Calculated properties

We ran HSE06+D3 on KNdCdTe3 (Cmcm) and found that its volume of the conventional unit cell (Z = 4) is 789.1 Å³.